{"formula": "wurtz-stannite Cu2FeSiS4", "xc": "r2SCAN and HSE06", "strongest infrared line [cm-1]": 486, "strongest infrared line's intensity [km/mol]": 551, "total infrared intensity [km/mol]": 2063, "highest polar longitudinal frequency [cm-1]": 530}
{"formula": "C14H18CoN12O8", "sg": "P-1", "xc": "HSE06", "theoretical band gap [eV]": 3.22}
{"formula": "Fm-3m Pt(100) on Cmc21 SrBi2Ta2O9(100)", "xc": "r2SCAN+rVV10", "shortest distance across [Å]": 2.01, "interface dipole [eV]": -0.58}
{"formula": "Cu2CdSnSe3S", "sg": "Cm", "xc": "r2SCAN", "highest zone-centre vibration of the computed cell [cm⁻¹]": 309.3, "energy of mixing from Cu2CdSnSe4 and Cu2CdSnS4 in the I-42m structure [meV/atom]": 1.990}
{"formula": "Ba2CuAuSb2", "sg": "P-6m2", "xc": "r2SCAN+rVV10", "elastic constant (C11) [GPa]": 111, "elastic constant (C12) [GPa]": 39.6, "elastic constant (C13) [GPa]": 28.9, "elastic constant (C33) [GPa]": 67.9, "elastic constant (C44) [GPa]": 30.2}
{"formula": "Cd2Sn2Sb3P", "sg": "C2", "case": "hole-type charge carriers", "xc": "r2SCAN+SOC", "remark": "The undoped crystal's own electrons and holes change the coefficient by 10 μV/K or more up to 10¹⁸ per cm³ at 300 K, up to 10¹⁹ at 600 K and up to 10²⁰ at 900 K, and the second set's often at heavier doping and lower temperature too. Those values, of which some even have their sign reversed, hang on the gap, and on giving electrons and holes the same relaxation time. r2SCAN usually makes a gap too narrow. HSE06 gives these bands a gap of 0.26 eV", "Seebeck coefficient at 300 K (doping 1e+20 per cm³) [μV/K]": 84, "Seebeck coefficient at 300 K (doping 1e+21 per cm³) [μV/K]": 31}
{"formula": "Sr2Mn12P7", "sg": "P-6", "xc": "r2SCAN", "plasma frequency [eV]": 1.01, "rms Fermi velocity [×10⁵ m/s]": 1.03, "resistivity times mean free path [×10⁻¹⁶ Ω m²]": 55.8, "lowest plasma frequency [eV]": 0.95, "highest plasma frequency [eV]": 1.12, "resistivity times mean free path along best axis [×10⁻¹⁶ Ω m²]": 49.8}
{"formula": "R3m BaTiO3 (11-20) grown on Imma NiFe2O4 (100) [spinel (110)]", "xc": "r2SCAN+rVV10 with HSE06 band edges", "valence offset (film less substrate) [eV]": -1.07, "conduction offset (film less substrate) [eV]": 0.08}
{"formula": "Na2InAlS4", "sg": "I-4", "xc": "r2SCAN+rVV10 shifted to the HSE06 gap", "refractive index at long wavelengths": 2.05, "electronic permittivity": 4.21, "refractive index at 589 nm": 2.13, "birefringence at long wavelengths": 0.048, "birefringence at 589 nm": 0.047, "Abbe number": 19}
{"formula": "Sc6RuPd5", "sg": "Cmmm", "xc": "r2SCAN", "elastic constant (C44) [GPa]": 47.6, "elastic constant (C55) [GPa]": 46.9, "elastic constant (C66) [GPa]": 27.6}
{"formula": "MgGa9Al2", "sg": "P6/mmm", "xc": "r2SCAN", "mean Bader basin volume (Mg) [Å³]": 7.9, "mean Bader basin volume (Ga) [Å³]": 19.9, "mean Bader basin volume (Al) [Å³]": 13.4}
{"formula": "Ag3VS4", "sg": "Pmn21", "xc": "r2SCAN", "hole Frohlich coupling": 0.545, "hole polaron binding [meV]": 15, "hole polaron mass [m_e]": 0.84, "mean longitudinal polar phonon [meV]": 27}
{"formula": "SrCaAl2Si2N6", "sg": "P1", "xc": "r2SCAN shifted to the HSE06 gap", "refractive index at 589 nm (at 56° from b)": 2.07, "refractive index at 589 nm (at 3° from a)": 2.09, "refractive index at 589 nm (at 26° from c)": 2.13}
{"formula": "La2Rh4AsP3", "sg": "P-4m2", "xc": "r2SCAN", "states at the Fermi level per eV per atom of its element (La 5d)": 0.54, "states at the Fermi level per eV per atom of its element (La 4f)": 0.098, "states at the Fermi level per eV per atom of its element (Rh 4d)": 0.58, "states at the Fermi level per eV per atom of its element (As 4s)": 0.058, "states at the Fermi level per eV per atom of its element (As 4p)": 0.20, "states at the Fermi level per eV per atom of its element (P 3p)": 0.37}
{"formula": "VWMn2", "sg": "P4/mmm", "xc": "r2SCAN", "wavelength (dip in reflectance) [nm]": 530, "reflectance (dip in reflectance) [%]": 48}
{"formula": "4H-SiC/Y0.7Ti0.3O1.65 interface", "xc": "r2SCAN", "remark": "a learned potential made the glass", "insulator density [g/cm³]": 4.665, "insulator's optical permittivity": 4.083}
{"formula": "zinc hexathiohypodiphosphate", "sg": "C2/m", "case": "substitutional bromine on the sulfur site, 8j site at (0.25, 0.33, 0.25)", "xc": "DD-RSH-CAM", "transition level above valence band (+1/-1) [eV]": 2.12, "transition level below conduction band (+1/-1) [eV]": 1.59}
{"formula": "ZrSnS3", "sg": "Pnma", "case": "substitutional thulium on the tin site, at the allowed chemical potentials that minimize its formation energy", "xc": "r2SCAN+rVV10 with HSE06 band edges", "remark": "further charges may be stable", "formation energy with Fermi level at valence band top (charge +1) [eV]": 0.01}
{"formula": "Ba2GaAsN", "sg": "P21/m", "xc": "r2SCAN+rVV10", "elastic constant (C46) [GPa]": -0.6}
{"formula": "V4SiC2P", "sg": "P-6m2", "xc": "r2SCAN", "field gradient Vzz (Si) [×10²¹ V/m²]": -6.38, "field gradient's asymmetry (Si)": 0.00, "field gradient Vzz (C) [×10²¹ V/m²]": 0.18, "field gradient's asymmetry (C)": 0.00, "field gradient Vzz (P) [×10²¹ V/m²]": -3.77, "field gradient's asymmetry (P)": 0.00}
{"formula": "Pt6GaSn", "sg": "I-42m", "xc": "r2SCAN", "field gradient Vzz (Ga) [×10²¹ V/m²]": -0.66, "field gradient's asymmetry (Ga)": 0.00, "quadrupole coupling size (Ga) [MHz]": 2.74, "highest NQR line (Ga) [MHz]": 1.37, "field gradient Vzz (Sn) [×10²¹ V/m²]": -0.97, "field gradient's asymmetry (Sn)": 0.00}
{"formula": "LaPdGa", "sg": "P-62m", "xc": "r2SCAN", "volume [Å³ per atom]": 21.7}
{"formula": "W2Ti4C5Si", "sg": "P3m1", "xc": "PBEsol", "volume [Å³ per atom]": 11.1}
{"formula": "P63/mmc Mo2GaC (0001)/I4/mcm Mo2B (101) interface", "xc": "r2SCAN+rVV10", "work of separation [J/m²]": 5.33, "shortest distance across [Å]": 2.30, "contact potential [eV]": 0.558}